Calculated properties

| compound | symmetry | functional | result |
|---|---|---|---|
| AgRb2Cl3F | Immm, orthorhombic | HSE06 | size of the largest magnetic moment inside any silver atomic sphere 0.44 Bohr magnetons; size of the largest magnetic moment inside any fluorine atomic sphere 0.17 Bohr magnetons; size of the largest magnetic moment inside any chlorine atomic sphere 0.13 Bohr magnetons |
| MoYbO4Cl | P-1, triclinic | HSE06 | clamped-ion dielectric permittivity ε(∞) 3.44; refractive index (RI) 1.85; birefringence magnitude 0.071; reflectivity below the band gap 0.089; electronic polarizability αe 12.7 Å³ per formula unit |